Calculations on VAgAu (C2/m) (2 + 2 superlattice) with DFT-r2SCAN yield a formation enthalpy of 0.17 eV atom⁻¹. With DFT-r2SCAN, we obtain for a (11$\bar{2}$3)-oriented surface of Mg$_{2}$IrCu$_{3}$ intermetallic (R$\bar{3}$m) a specific surface energy of 1.57 J m-2. With DFT-HSE06, we obtain for Cu6AlO8Cl (R-3m) a calculated VBM–CBM gap of 0.00 eV. With DFT-r2SCAN, we obtain for Na2WO4 (Fd-3m) a conduction-band density-of-states effective mass of 19 m0, an effective conduction band density of states (300 K) of 2.1e+21 cm^-3, an energy distance from the lowest conduction band to the next of 0.00 eV, a hole mass of 6.8 m0, a hole DOS mass m$_{dh}$ of 13 m0 and a N$_{v}$ at room temperature of 1.1e+21 cm^-3. Calculations on Li$_{4}$HCl$_{2}$Br (P2/m) with DFT-r2SCAN yield a lowest ω$_{opt}$(Γ) (< 0 if imaginary) of -137.9 1/cm, a mean electronic dielectric constant ε$_{∞}$ of 3.004 and a static refractive index n(0) averaged over directions of 1.733. With DFT-r2SCAN, we obtain for titanium iridium nitride (Ti$_{3}$IrN) (Pm$\bar{3}$m) a reflectivity (450 nm) of 46 %, a reflectivity (550 nm) of 50 %, a reflectivity (633 nm) of 50 % and a reflectivity (650 nm) of 50 %. With r2SCAN+rVV10 with HSE06 band edges, we obtain for H in an interstitial position (H$_{\mathrm{i}}$) in TiCuPSe$_{5}$ (P$\bar{1}$) (growth conditions giving the lowest defect formation energy) a formation energy (E$_{F}$ = E$_{g}$/2) of 0.92 eV. With DFT-r2SCAN, we obtain for Sc$_{3}$Cu$_{2}$Zn$_{3}$ intermetallic (P$\bar{6}$2m) a plasma energy of 4.17 eV, an rms Fermi velocity ⟨v_F²⟩^(1/2) of 4.15 ×10⁵ m/s, a ρ·λ of 12.7 ×10⁻¹⁶ Ω m², a plasma frequency along the direction where it is lowest of 2.73 eV, a plasma frequency along the direction where it is highest of 6.10 eV and a ρ × λ (best axis) of 6.00 ×10⁻¹⁶ Ω m². With r2SCAN shifted to the HSE06 gap, we obtain for KO12P3Zn4 (No. 56) a n(0) of 1.59, a high-frequency relative permittivity of 2.54, an index of refraction at 589 nm of 1.61, a long-wavelength refractive-index anisotropy of 0.013, a birefringence at 589 nm of 0.014 and an Abbe's number of 69. Calculations on Mg$_{8}$Pt$_{2}$In intermetallic (C2/m) with DFT-r2SCAN yield a colour parameter L* of 89, an a* of 0.00, a b* coordinate in CIELAB colour space of 4 and a colour coordinate C* (CIELAB) of 4. With r2SCAN+rVV10, we obtain for ordered GaSb$_{0.75}$As$_{0.25}$ (I$\bar{4}$2m) a m$_{e}$* (∥ ab) of 0.072 m0 and an effective mass of electrons along the crystallographic c axis of 0.073 m0. Calculations on KInP (C2/m) with r2SCAN+rVV10 shifted to the HSE06 gap yield a n(0) of 2.81, a high-frequency relative permittivity of 7.89, an index of refraction at 589 nm of 3.38, a long-wavelength refractive-index anisotropy of 0.353, a birefringence at 589 nm of 0.586 and an E$_{onset}$ (direct absorption, α = 1/μm) of 1.58 eV. Calculations on calcium silver oxide (CaAgO$_{2}$) (Pmma) with DFT-r2SCAN yield a mean Bader charge on silver atoms of 0.83 e, a mean Bader charge on calcium atoms of 1.57 e and a mean Bader charge on oxygen atoms of -1.20 e. With DFT-r2SCAN, we obtain for La2CuAu (Amm2) a calculated band gap with SOC of 0.00 eV. With r2SCAN+U, we obtain for tantalum molybdenum oxide (TaMoO$_{4}$) (I4$_{1}$md) a mean atomic spin moment of molybdenum including its induced spin density of 1 Bohr magnetons. Calculations on calcium silver chromium fluoride (CaAgCrF$_{6}$) (P$\bar{3}$1c) with r2SCAN+U yield an effective mass of holes in the a–b plane of 8.4 m0 and an effective hole mass along the crystallographic c axis of 5.3 m0. Calculations on sodium plutonium telluride (Na$_{2}$PuTe$_{3}$) (C2/m) with r2SCAN+rVV10 yield a modulus of the Pu atomic spin moment with SO coupling of 4.30 Bohr magnetons and a modulus of the Te atomic spin moment with SO coupling of 0.12 Bohr magnetons. With DFT-r2SCAN, we obtain for hafnium iron boride (HfFe$_{4}$B) (P6/mmm) a mean Bader charge on hafnium atoms of 1.65 e, a mean Bader charge on iron atoms of -0.21 e and a mean Bader charge on boron atoms of -0.82 e. Calculations on Si-site Mn (Mn$_{\mathrm{Si}}$) in BaSi$_{7}$P$_{10}$ (P1) (crystallographic site 1a located at 0.41, 0.3, 0.74) with r2SCAN with HSE06 band edges (remark: further charges may be stable) yield a ZPL (e⁻ capture at q = +2) of 0.94 eV, a structural relaxation energy after a defect of charge +2 captures an electron of 0.57 eV, an average vibrational quantum for electron capture by a centre of charge +2 of 24 meV, a HR factor S, lower limit (e⁻ capture, charge state +2) of 23.8 and a classical NMP barrier (e⁻ capture, initial charge state +2) of 0.06 eV. With DFT-PBEsol, we obtain for Mn$_{2}$LaGeSi (I4mm) (under biaxial strain of +1% in the (001) plane) a lattice parameter along the a axis of 4.022 Å, a lattice parameter c of 10.57 Å, a density of 6.788 g cm⁻³, an average nearest-neighbour interatomic distance of 2.526 Å, a shortest bond length from Ge to its first coordination sphere of 2.422 Å and a distance from germanium to the furthest atom in its first coordination sphere of 2.422 Å. With DFT-r2SCAN, we obtain for GaVO4 (P2/c) an atomic volume of 9.6 Å^3/atom. Calculations on Na3MnSc2S6 (C2/m) with DFT-r2SCAN yield an atomic volume of 19.6 Å^3/atom. With r2SCAN+rVV10, we obtain for potassium thioantimonite (K$_{3}$SbS$_{3}$) (P2$_{1}$3) a C11 of 35.1 GPa, a C12 of 11.6 GPa and a C44 of 10.2 GPa. Calculations on ordered CdS$_{0.25}$Se$_{0.25}$Te$_{0.5}$ (P$\bar{4}$2m) with DFT (LDA) yield a lowest ω$_{opt}$(Γ) (< 0 if imaginary) of 38.00 1/cm. With r2SCAN+U, we obtain for GdYCr2O8 (I-4m2) a nearest-neighbour Cr–O distance of 1.69 Å, a nearest-neighbour Y–O distance of 2.31 Å and a nearest-neighbour Gd–O distance of 2.34 Å. Calculations on NbNi$_{2}$BO$_{6}$ (Pnma) with r2SCAN+U yield a band gap pressure coefficient of -5.2 meV/GPa, a calculated band gap volume deformation potential of 1.00 eV, a calculated change in the smallest direct energy gap per unit volumetric strain of 1.00 eV, a logarithmic volume derivative of the magnetic moment of 0.05 and a K of 193 GPa. With r2SCAN+rVV10, we obtain for amorphous Ge$_{28}$Sb$_{14}$Te$_{34}$Se$_{24}$ (remark: a learned potential made the glass) a harmonic specific heat at 500 K of 0.247 J g⁻¹ K⁻¹ and a harmonic specific heat at 600 K of 0.248 J g⁻¹ K⁻¹. With r2SCAN+U, we obtain for CoVO3 (P-1) (at 600 K) a median heat-carrier MFP of 16 nm, a median group velocity of heat-carrying phonons of 3.7 km/s and a median relaxation time τ of the heat carriers of 3.4 ps. With r2SCAN+rVV10, we obtain for Pt(100)/NiSb(0001), coincidence cell 3 a minimum distance across the interface d$_{min}$ of 2.33 Å and a contact potential V$_{c}$ of 1.27 eV. Calculations on a film of Tb$_{2}$O$_{2}$Te(101) on BaZnO$_{2}$(10$\bar{1}$0) with r2SCAN+rVV10 with HSE06 band edges (remark: 4f levels left out) yield a band offset VBM(film) − VBM(substrate) of 2.51 eV and a band offset CBM(film) − CBM(substrate) of 0.299 eV. Calculations on CdIn$_{5}$ intermetallic (P4/mmm) with WC (remark: doubtful: it includes the strain energy of another functional's geometry) yield a formation enthalpy of 0.01 eV atom⁻¹. Calculations on Y$_{2}$TaPd$_{9}$ intermetallic (P4/mmm) with DFT-r2SCAN yield a shear modulus μ of 76.6 GPa, a modulus of elasticity of 198 GPa, a Poisson's coefficient ν of 0.29, a density of 11.1 g cm⁻³, a K of 160 GPa and a universal anisotropy index A^U of 0.17.